First-principles data

Formula & Space group & System & Functional & Remark & Result & experiment \\
\hline
ScNi5Al7 & Imm2 & - & r²SCAN & - & formation energy relative to the convex hull 60 meV per atom; E_coh 4.64 eV/atom; Fermi-level density of states 0.35 per eV per atom; Sommerfeld constant without mass enhancement 10.8 mJ/(mol K²); crystal density 5.04 g cm⁻³ & - \\
tetragonal NbMn2Pd9 & P4/mmm, no. 123 & - & r²SCAN & - & formation energy relative to the convex hull 14 meV per atom; E_coh 4.56 eV/atom; Fermi-level density of states 0.55 per eV per atom; Sommerfeld constant without mass enhancement 15.5 mJ/(mol K²); crystal density 10.69 g cm⁻³ & - \\
solid Ni3Ga & - & - & r²SCAN & - & volume change on formation from the elements -12.6 %; heat of formation -107.2 kJ/mol; signed distance to the convex hull of competing phases (negative if stable) -14.8 kJ/mol; Young modulus 237 GPa; modulus of hydrostatic compression 203 GPa; G 91 GPa & - \\
CuTi2O2(PO4)2 & P21/c & - & r²SCAN & - & S_vib(50 K) 12 J/(mol K); S_vib(100 K) 52 J/(mol K); S_vib(200 K) 150 J/(mol K); S_vib(298 K) 238 J/(mol K); S_vib(600 K) 441 J/(mol K); S_vib(1000 K) 616 J/(mol K) & - \\
cubic YAu3 & Pm-3n, no. 223 & - & r²SCAN & - & formation energy relative to the convex hull 23 meV per atom; E_coh 4.33 eV/atom; Fermi-level density of states 0.12 per eV per atom; Sommerfeld constant without mass enhancement 1.12 mJ/(mol K²); crystal density 14.12 g cm⁻³; formation energy with SOC -0.740 eV/atom & - \\
CrV3Se8 & R-3m & - & r2SCAN+rVV10 & - & formation energy relative to the convex hull 35 meV per atom; E_coh 4.13 eV/atom; Fermi-level density of states 0.56 per eV per atom; Sommerfeld constant without mass enhancement 15.8 mJ/(mol K²); crystal density 5.55 g cm⁻³ & - \\
FeRhAs4 & P2/m & - & r²SCAN & - & formation energy relative to the convex hull 31 meV per atom; E_coh 3.93 eV/atom; Fermi-level density of states 0.28 per eV per atom; Sommerfeld constant without mass enhancement 3.90 mJ/(mol K²); crystal density 7.77 g cm⁻³ & - \\
SrYGa3 & Cmcm & - & r²SCAN & - & formation energy relative to the convex hull 44 meV per atom; E_coh 3.51 eV/atom; Fermi-level density of states 0.52 per eV per atom; Sommerfeld constant without mass enhancement 6.10 mJ/(mol K²); crystal density 5.18 g cm⁻³ & - \\
monoclinic Y4Bi2SbAs & P2/m, no. 10 & - & r2SCAN+rVV10 & - & formation energy relative to the convex hull 28 meV per atom; E_coh 4.89 eV/atom; Fermi-level density of states 0.12 per eV per atom; Sommerfeld constant without mass enhancement 2.24 mJ/(mol K²); crystal density 6.95 g cm⁻³; formation energy with SOC -1.345 eV/atom & - \\
tetragonal Cs2KThAt6 & P4/mmm, no. 123 & - & r2SCAN+rVV10 & - & formation energy relative to the convex hull 170 meV per atom; Fermi-level density of states 0.55 per eV per atom; Sommerfeld constant without mass enhancement 12.9 mJ/(mol K²); crystal density 5.41 g cm⁻³; formation energy with SOC -1.108 eV/atom & - \\
monoclinic Ta2RuRh & C2/m, no. 12 & - & r²SCAN & - & formation energy relative to the convex hull 78 meV per atom; E_coh 7.31 eV/atom; Fermi-level density of states 0.55 per eV per atom; Sommerfeld constant without mass enhancement 5.16 mJ/(mol K²); crystal density 14.84 g cm⁻³; formation energy with SOC -0.407 eV/atom & - \\
cubic ScHfZnGa & F-43m, no. 216 & - & r²SCAN & - & formation energy relative to the convex hull 100 meV per atom; E_coh 4.09 eV/atom; Fermi-level density of states 0.42 per eV per atom; Sommerfeld constant without mass enhancement 3.92 mJ/(mol K²); crystal density 8.26 g cm⁻³; formation energy with SOC -0.410 eV/atom & - \\
L12-ordered Cu3Ag & - & - & r²SCAN & - & molar heat capacity at constant volume at 50 K 32.0 J/(mol K); molar heat capacity at constant volume at 100 K 69.2 J/(mol K); molar heat capacity at constant volume at 200 K 90.4 J/(mol K); molar heat capacity at constant volume at 298 K 95.2 J/(mol K); molar heat capacity at constant volume at 600 K 98.8 J/(mol K); molar heat capacity at constant volume at 1000 K 99.2 J/(mol K) & - \\
rock salt CaSe & Fm-3m, no. 225 & - & GGA-PBEsol & - & average linear CTE at 300 K 14.70 ×10⁻⁶ K⁻¹; overall Grueneisen parameter (T = 300 K) 1.474; constant-pressure heat capacity (Cp) at 300 K 48.48 J/(mol K); absolute entropy at 298.15 K 69.60 J/(mol K) & heat capacity = 48.1 J/(mol K) (B1, 298.15 K), standard entropy = 67 J/(mol K) (B1, 298.15 K) \\
trigonal LaSc2P3 & P-3m1, no. 164 & - & r²SCAN & - & formation energy relative to the convex hull 69 meV per atom; E_coh 5.36 eV/atom; Fermi-level density of states 0.10 per eV per atom; Sommerfeld constant without mass enhancement 1.44 mJ/(mol K²); crystal density 4.12 g cm⁻³ & - \\
Cu5Sn4 with Ga substituted for 6 of the 12 Sn atoms & - & - & r²SCAN & - & volume change on formation from the elements -5.93 %; heat of formation -0.0641 eV/atom; signed distance to the convex hull of competing phases (negative if stable) 0.0266 eV/atom & - \\
Zn3Al2SeS5 & R3 & - & r²SCAN & - & molar heat capacity at constant volume at 50 K 60 J/(mol K); molar heat capacity at constant volume at 100 K 133 J/(mol K); molar heat capacity at constant volume at 200 K 212 J/(mol K); molar heat capacity at constant volume at 298 K 242 J/(mol K); molar heat capacity at constant volume at 600 K 265 J/(mol K); molar heat capacity at constant volume at 1000 K 271 J/(mol K) & - \\
LuIrCoIn & F-43m & - & PBEsol+DMFT & - & coefficient of the T-linear term in the electronic heat capacity 5.204 mJ/(mol K²) & - \\
tetragonal Ta2Sn & I4/mmm, no. 139 & - & r²SCAN & - & formation energy relative to the convex hull 41 meV per atom; E_coh 6.43 eV/atom; Fermi-level density of states 0.37 per eV per atom; Sommerfeld constant without mass enhancement 2.64 mJ/(mol K²); crystal density 14.03 g cm⁻³; formation energy with SOC -0.045 eV/atom & - \\
monoclinic Ba2SrTeO6 & C2/m, no. 12 & - & r²SCAN & - & S_vib(50 K) 30 J/(mol K); S_vib(100 K) 88 J/(mol K); S_vib(200 K) 186 J/(mol K); S_vib(298 K) 261 J/(mol K); S_vib(600 K) 416 J/(mol K); S_vib(1000 K) 538 J/(mol K) & - \\
tetragonal Pd4SO3 & I-42m, no. 121 & - & PET-OMAD-S (machine-learned potential) & - & average linear CTE at 300 K 6.603 ×10⁻⁶ K⁻¹; overall Grueneisen parameter (T = 300 K) 1.029; constant-pressure heat capacity (Cp) at 300 K 163.60 J/(mol K); absolute entropy at 298.15 K 184.24 J/(mol K) & - \\
Ir12Co2Ni & I4/m & - & PBEsol+DMFT & - & coefficient of the T-linear term in the electronic heat capacity 66.33 mJ/(mol K²) & - \\
amorphous lanthanum aluminum oxynitride (Al/(La+Al) = 0.39, N/(N+O) = 0.15) & - & - & r2SCAN+rVV10 & a learned potential made the glass & S_vib at T = 300 K 2.65 k_B per atom; phonon zero-point energy 64.7 meV per atom & - \\
cubic Ti3PtN & Pm-3m, no. 221 & on the lattice of Cr3PtN & PBEsol+DMFT & - & coefficient of the T-linear term in the electronic heat capacity 6.925 mJ/(mol K²) & - \\
monoclinic Na8AuHg2 & C2/m, no. 12 & - & r²SCAN & - & formation energy relative to the convex hull 11 meV per atom; E_coh 1.35 eV/atom; Fermi-level density of states 0.36 per eV per atom; Sommerfeld constant without mass enhancement 9.2 mJ/(mol K²); crystal density 4.20 g cm⁻³; formation energy with SOC -0.189 eV/atom & - \\
Sr2AgAs2 & C2/m & - & r2SCAN+rVV10 & - & formation energy relative to the convex hull 87 meV per atom; E_coh 3.62 eV/atom; Fermi-level density of states 0.015 per eV per atom; Sommerfeld constant without mass enhancement 0.15 mJ/(mol K²); crystal density 5.44 g cm⁻³ & - \\
La5Sn2O12 & C2/m & - & r²SCAN & - & S_vib(50 K) 34 J/(mol K); S_vib(100 K) 124 J/(mol K); S_vib(200 K) 306 J/(mol K); S_vib(298 K) 452 J/(mol K); S_vib(600 K) 752 J/(mol K); S_vib(1000 K) 988 J/(mol K) & - \\
Co0.58Si0.18B0.16Zr0.08 metallic glass & - & - & r²SCAN & a learned potential made the glass & S_vib at T = 300 K 2.95 k_B per atom; phonon zero-point energy 50.0 meV per atom & - \\
monoclinic La4BiPS2 & P2/m, no. 10 & - & r2SCAN+rVV10 & - & formation energy relative to the convex hull 76 meV per atom; E_coh 5.62 eV/atom; Fermi-level density of states 0.41 per eV per atom; Sommerfeld constant without mass enhancement 7.84 mJ/(mol K²); crystal density 6.25 g cm⁻³; formation energy with SOC -1.971 eV/atom & - \\
orthorhombic BaGa2Si2 & Pnma, no. 62 & - & r²SCAN & - & formation energy relative to the convex hull 7 meV per atom; E_coh 3.79 eV/atom; Fermi-level density of states 0.11 per eV per atom; Sommerfeld constant without mass enhancement 1.35 mJ/(mol K²); crystal density 4.84 g cm⁻³ & - \\
rhombohedral CeCr6S8 & R-3, no. 148 & - & r²SCAN & - & formation energy relative to the convex hull 41 meV per atom; E_coh 4.37 eV/atom; Fermi-level density of states 0.20 per eV per atom; Sommerfeld constant without mass enhancement 7.0 mJ/(mol K²); crystal density 4.26 g cm⁻³ & - \\
SrAlI & R3m & - & r2SCAN+rVV10 & - & formation energy relative to the convex hull 73 meV per atom; E_coh 3.44 eV/atom; Fermi-level density of states 0.15 per eV per atom; Sommerfeld constant without mass enhancement 1.08 mJ/(mol K²); crystal density 3.72 g cm⁻³; formation energy with SOC -1.052 eV/atom & - \\